Computed values

Zr2Ni3CuGa2 [P3m1]
functional: r2SCAN
unit cell volume: 116.6 Å³
number of atoms in the cell: 8

In₂Ga₃P₄Sb [R3m]
functional: BEEF-vdW
cell volume (hexagonal axes): 755.1 Å³
number of formula units Z: 3
volume per atom: 25.17 Å³

Cu4ZnCdSi2S4Se4 [P1]
functional: r2SCAN
unit cell volume: 321.0 Å³
number of formula units Z: 1

hexagonal Laves phase HfAl₂
functional: PBE+D3
unit-cell volume (12 atoms): 201.5 Å³

Pt₆AgAuZn₄ [I4/mmm]
functional: PET-OMat-S (machine-learned potential)
conventional cell volume: 366.7 Å³
number of atoms in the cell: 24

MgCd₅Se₆ [P6̄2m]
functional: vdW-DF-cx
unit cell volume: 324.7 Å³
number of atoms in the cell: 12
volume per atom: 27.06 Å³

CdGeN₂ [R3̄m]
functional: PET-MAD-S 1.6+D3(BJ) (machine-learned potential)
unit cell volume (hexagonal axes): 129.6 Å³
number of formula units Z: 3
volume per atom: 10.80 Å³

Ti₂Ta₂Pt₄Al₃Cu₅ [Fmm2]
functional: EAM (force field)
remark: doubtful: it relaxed to a cell whose proportions differ from the given one's by over 8%
volume of the conventional unit cell: 929.0 Å³
number of atoms in the cell: 64

TaMo₃N₂ [C2/m]
functional: PET-OMat-S (machine-learned potential)
volume of the unit cell: 299.6 Å³
number of formula units Z: 4
volume per atom: 12.48 Å³

ZrTaB5 [C2/m]
functional: r2SCAN
volume of the conventional unit cell (Z = 4): 259.8 Å³

PtSTe [P6̄m2]
functional: PBE+D3(BJ)
conventional cell volume: 123.5 Å³
number of atoms in the cell: 6
volume per atom: 20.58 Å³

KP₆ [Pm3̄m]
functional: PBEsol
conventional cell volume: 200.5 Å³
number of formula units Z: 1
volume per atom: 28.65 Å³

MgAgGaSe₃ [Cm]
functional: r2SCAN
cell volume V (12 atoms): 304.5 Å³

tetragonal scheelite BiVO₄
functional: r2SCAN+D3(BJ)-ATM
volume of the conventional unit cell: 302.6 Å³
number of formula units Z: 4

cubic Y2O3 [Ia-3]
functional: HSE06+D3
unit cell volume (Z = 16): 1160 Å³

LiCu₂SbS₄ [I4̄]
functional: SOGGA11
volume of the conventional unit cell: 316.6 Å³
number of formula units Z: 2

LiNiCrF₆ [R3]
functional: r2SCAN
cell volume V (hexagonal axes, Z = 3): 296.5 Å³
volume per atom: 10.98 Å³

3R-MoS2 [R3m]
functional: r2SCAN+rVV10
conventional cell volume (hexagonal axes, Z = 3): 162.3 Å³
volume per atom: 18.03 Å³

Ge2N2O [Cmc21]
functional: SevenNet-l3i5 (machine-learned potential)
unit-cell volume (Z = 4): 284.0 Å³

LiCu₃ [I4/mmm]
functional: PET-MAD-S 1.6 (machine-learned potential)
unit cell volume (8 atoms): 92.38 Å³
volume per atom: 11.55 Å³

HfZrTiPd₂Ni₂As₄ [Pm]
functional: r2SCAN
volume of the conventional unit cell (11 atoms): 181.5 Å³

K2NiWO2(PO4)2 [P41212]
functional: r2SCAN+U
cell volume V: 901.8 Å³
number of formula units Z: 4
volume per atom: 14.09 Å³

HfClI₃ [P6₃mc]
functional: rev-vdW-DF2
remark: doubtful: two programs disagree under rev-vdW-DF2
unit cell volume: 450.3 Å³
number of formula units Z: 2
volume per atom: 45.03 Å³

BeHg₃S₄ [I4̄2m]
functional: HISS
cell volume V (Z = 2): 351.3 Å³
volume per atom: 21.96 Å³